Simulation summary

Compound, Symmetry, Functional, Bulk modulus [GPa]
TiTa4Fe5, #123, r²SCAN, 191
C13H18Cl2FeN4O, P1, r²SCAN+rVV10, 15
SrCa5Mn4Ga2O16, #6, r²SCAN+U, 152
V5W2, #166, GGA-PBEsol, 230
MgB4, #62, r²SCAN+rVV10, 166
Eu6TeO12, #148, r²SCAN, 139
OsGa2, #70, PET-OMAD-S (machine-learned potential), 181
BaSc2O4, #15, r²SCAN, 129